compound  space group  functional  result
K2PbNp3S8  R3m  r²SCAN+rVV10  conventional cell volume (hexagonal axes) 1284 Å³; number of atoms in the cell 42
trigonal TlCdPuCl₆  P3̄1c  r²SCAN+rVV10  conventional cell volume 558.5 Å³; number of atoms in the cell 18